First-principles data

When orthorhombic LuY₇O₁₂ (I2₁2₁2₁) is calculated with r2SCAN, the electron effective mass is 0.56 m_e.
When the (10-11) facet of hexagonal LaNi₄B (P6/mmm) (half a plane of La termination above Ni) is calculated with r2SCAN, the outer atoms move out from slab middle (La) is 0.13 Å.
When triclinic Si₃B₄ (P-1) is calculated with r2SCAN, the density is 2.43 g/cm³, the energy above competing phases is 79 meV/atom, the cohesive energy is 5.49 eV/atom and the states at Fermi level is 0.03 per eV per atom.
When hexagonal NaNbSe₂ (P6₃/mmc) (at 600 kelvin) is calculated with r2SCAN, the lattice thermal conductivity within one 100 nm grain (a) is 4.3 W/(m K), the lattice thermal conductivity within one 100 nm grain (b) is 4.3 W/(m K) and the lattice thermal conductivity within one 100 nm grain (c) is 1.7 W/(m K).
We ran r2SCAN+rVV10 on tetragonal Cu₂MnGaTe₄ (I-42m) and found that its shear modulus is 14.7 GPa, its Young's modulus is 40.5 GPa, its Poisson ratio is 0.38, its density is 5.84 g/cm³, its hydrostatic bulk modulus is 54.3 GPa and its universal anisotropy index is 0.86.
We ran HSE06 on triclinic Bi₈In₃IrTa₃SbO₂₈ (P1) and found that its volume is 14.2 Å³/atom.
We ran r2SCAN on otavite (cadmium carbonate) and found that its hole mass (in the ab plane) is 1.5 m_e and its hole mass (along c) is 3.4 m_e.
When monoclinic Rb₂TiI₄F₂ (C2/m) is calculated with HSE06, the computed band gap is 1.77 eV.